DFT results

Task: estimate the r²SCAN+rVV10 result for La<sub>2</sub>SnTe (R-3m).
Answer: unit-cell volume (hexagonal axes) 420.2 Å³ and number of formula units Z 3

Task: estimate the DFT (r2SCAN) result for La<sub>2</sub>Pt<sub>3</sub>Sn<sub>5</sub> (Ibam).
Answer: unit-cell volume 945.6 Å³, number of atoms in the cell 40 and volume per atom 23.64 Å³

Q: What does DFT (r2SCAN) give for InO<sub>8</sub>TlW<sub>2</sub> (C2/c)?
A: The unit-cell volume (48 atoms) is 621.1 Å³.

Task: estimate the r²SCAN+rVV10 result for Ga<sub>2</sub>MnP<sub>4</sub>Zn<sub>2</sub> (P222<sub>1</sub>).
Answer: unit-cell volume 1344 Å³ and number of atoms in the cell 72

Task: estimate the DFT (PBEsol) result for CN<sub>2</sub>Nb<sub>2</sub>Ta (Imm2).
Answer: unit-cell volume (12 atoms) 128.7 Å³ and volume per atom 10.72 Å³

Q: What does r²SCAN+D3(BJ) give for SbScSe2Te (R3m)?
A: The unit-cell volume (hexagonal axes, Z = 3) is 406.8 Å³.

Task: estimate the DFT (r2SCAN) result for Re<sub>2</sub>Sc<sub>3</sub>Si<sub>4</sub> (C2/c).
Answer: unit-cell volume 1166 Å³ and number of atoms in the cell 72

Q: What does r²SCAN+rVV10 give for lead iodide (PbI<sub>2</sub>) (Pmmn)?
A: The unit-cell volume (Z = 2) is 258.8 Å³.

Task: estimate the HSEsol result for La<sub>2</sub>Zn (Cmcm).
Answer: unit-cell volume (Z = 4) 355.9 Å³ and volume per atom 29.66 Å³

Q: What does PBE+D3 give for cubic Laves phase CePt<sub>2</sub>?
A: The unit-cell volume (24 atoms) is 452.6 Å³.

Q: What does DFT (r2SCAN) give for A-type gadolinium oxide?
A: The unit-cell volume (Z = 1) is 70.97 Å³ and the volume per atom is 14.19 Å³.

Task: estimate the DFT (PBEsol) result for FeHfO<sub>6</sub>Sr<sub>2</sub> (Fm-3m).
Answer: unit-cell volume 476.7 Å³ and number of formula units Z 4

Q: What does DFT (PBEsol) give for BaAu2Si2 (I4/mmm)?
A: The unit-cell volume (Z = 2) is 205.9 Å³ and the volume per atom is 20.59 Å³.

Q: What does DFT (PBE) give for Al<sub>5</sub>Co<sub>3</sub>Ni<sub>2</sub> (Cmmm)?
A: The unit-cell volume is 236.4 Å³ and the number of formula units Z is 2.

Task: estimate the DFT (PBEsol) result for BaPtSi<sub>3</sub> (I4mm).
Answer: unit-cell volume 191.7 Å³ and number of atoms in the cell 10

Task: estimate the DFT (PBE) result for NbO<sub>8</sub>RuV<sub>2</sub> (C2/m).
Answer: unit-cell volume 254.8 Å³ and number of formula units Z 2